r²SCAN run on tetragonal Hf4Os5Al (No. 123) finished: modulus of elasticity in shear = 125 GPa, tensile modulus = 319 GPa
r²SCAN+rVV10 run on monoclinic BaYAgS3 (No. 12) finished: modulus of elasticity in shear = 31.1 GPa, tensile modulus = 80.3 GPa, Poisson's ratio σ = 0.29, crystallographic density Dx = 4.88 g/cm³, hydrostatic bulk modulus = 63.9 GPa, universal elastic anisotropy index = 0.24
r²SCAN run on double perovskite Ca3ReO6 finished: modulus of elasticity in shear = 62.0 GPa, tensile modulus = 160 GPa, Poisson's ratio σ = 0.29, crystallographic density Dx = 5.23 g/cm³, hydrostatic bulk modulus = 128 GPa, universal elastic anisotropy index = 0.15
r²SCAN run on cubic Sc4CoAg (No. 216) finished: modulus of elasticity in shear = 26.2 GPa, tensile modulus = 70.7 GPa, Poisson's ratio σ = 0.35, crystallographic density Dx = 4.84 g/cm³, hydrostatic bulk modulus = 78.6 GPa, universal elastic anisotropy index = 0.03
r²SCAN run on orthorhombic La2PtSn4 (No. 38) finished: modulus of elasticity in shear = 33.3 GPa, tensile modulus = 85.9 GPa, Poisson's ratio σ = 0.29, crystallographic density Dx = 8.19 g/cm³, hydrostatic bulk modulus = 67.3 GPa, universal elastic anisotropy index = 0.42
r²SCAN run on rhombohedral Fe5IrSi2 (No. 160) finished: modulus of elasticity in shear = 77 GPa, tensile modulus = 205 GPa
r²SCAN run on orthorhombic Li3VO4 (No. 62) finished: modulus of elasticity in shear = 33.9 GPa, tensile modulus = 87.0 GPa, Poisson's ratio σ = 0.28, crystallographic density Dx = 2.63 g/cm³, hydrostatic bulk modulus = 65.6 GPa, universal elastic anisotropy index = 0.28
r²SCAN run on orthorhombic Pb(N3)Br (No. 62) finished: modulus of elasticity in shear = 15.8 GPa, tensile modulus = 39.8 GPa, Poisson's ratio σ = 0.26, crystallographic density Dx = 5.73 g/cm³, hydrostatic bulk modulus = 26.6 GPa, universal elastic anisotropy index = 1.3